Computed values

PBEsol gives Na4K2Rb2Se3S (space group I4mm, #107) a unit cell volume (24 atoms) of 688.0 Å³ and a volume per atom of 28.67 Å³.
r2SCAN gives TlTe (thallium monotelluride) (space group I4/mcm, #140) a unit-cell volume of 549.5 Å³ and a number of atoms in the cell of 16.
r2SCAN gives Ni3RuLa4 (space group Pmm2, #25) (remark: doubtful: it relaxed to a cell whose proportions differ from the given one's by over 8%) a cell volume (Z = 1) of 183.1 Å³.
PBEsol predicts that AlTaO4 (space group Pbcn) has a unit cell volume (24 atoms) of 241.0 Å³.